Simulation summary

| crystal | symmetry | theory | result | expt. |
|---|---|---|---|---|
| Ba4S3O | No. 221 | PET-OMAD-S (machine-learned potential) | Voigt–Reuss–Hill shear modulus 26.80 GPa; Young's modulus (Voigt–Reuss–Hill average) 67.91 GPa; highest Γ-point phonon frequency of the simulation cell 188.0 cm^-1; Poisson's ratio from the Hill-averaged bulk and shear moduli 0.267; speed of sound (longitudinal, polycrystalline) 4.271 km/s; shear sound speed (polycrystalline) 2.408 km/s | - |
| MgCdHgS3 | No. 156 | PET-OMAD-S (machine-learned potential) | Voigt–Reuss–Hill shear modulus 15.57 GPa; Young's modulus (Voigt–Reuss–Hill average) 42.86 GPa; elastic modulus C11 83.99 GPa; elastic modulus C12 47.80 GPa; elastic modulus C13 41.71 GPa; elastic modulus C33 88.94 GPa | - |
| rock-salt SrTe | Fm-3m | PET-OMAD-S (machine-learned potential) | Voigt–Reuss–Hill shear modulus 20.37 GPa; Young's modulus (Voigt–Reuss–Hill average) 50.55 GPa; elastic modulus C11 80.72 GPa; elastic modulus C12 8.36 GPa; elastic modulus C44 13.60 GPa; highest Γ-point phonon frequency of the simulation cell 126.3 cm^-1 | - |
| Al3NP2 | No. 156 | PBEsol | Voigt–Reuss–Hill shear modulus 47.43 GPa; Young's modulus (Voigt–Reuss–Hill average) 123.3 GPa; elastic modulus C11 161.9 GPa; elastic modulus C12 67.88 GPa; elastic modulus C13 59.40 GPa; elastic modulus C33 232.7 GPa | - |
| Pd3HgC | Pm-3m | MACE-MPA-0 (machine-learned potential) | Voigt–Reuss–Hill shear modulus 33.46 GPa; Young's modulus (Voigt–Reuss–Hill average) 92.66 GPa; elastic modulus C11 184.4 GPa; elastic modulus C12 108.5 GPa; elastic modulus C44 30.77 GPa | - |
| monoclinic ZrO2 | - | PBEsol | Voigt–Reuss–Hill shear modulus 90.58 GPa; Young's modulus (Voigt–Reuss–Hill average) 232.6 GPa; Poisson's ratio from the Hill-averaged bulk and shear moduli 0.284; speed of sound (longitudinal, polycrystalline) 7.162 km/s; shear sound speed (polycrystalline) 3.933 km/s | shear modulus = 97 GPa (monoclinic, polycrystal, extrapolated to zero porosity), Young's modulus = 245 GPa (monoclinic), Poisson's ratio = 0.3 (monoclinic, ceramic); ZrO2 (phase not stated): longitudinal speed of sound = 7020 m/s, or 7.02 km/s (ceramic, sample density 5.70 g/cm3), transverse speed of sound = 3660 m/s (ceramic, sample density 5.70 g/cm3) |
| HfWCN | No. 156 | MACE-MPA-0 (machine-learned potential) | Voigt–Reuss–Hill shear modulus 85.10 GPa; Young's modulus (Voigt–Reuss–Hill average) 225.2 GPa; elastic modulus C11 362.4 GPa; elastic modulus C12 111.8 GPa; elastic modulus C13 124.4 GPa; elastic modulus C33 488.5 GPa | - |
| HgO | F-43m | PW91 | Voigt–Reuss–Hill shear modulus 5.80 GPa; Young's modulus (Voigt–Reuss–Hill average) 16.99 GPa; elastic modulus C11 86.26 GPa; elastic modulus C12 80.18 GPa; elastic modulus C44 8.92 GPa; Poisson's ratio from the Hill-averaged bulk and shear moduli 0.466 | - |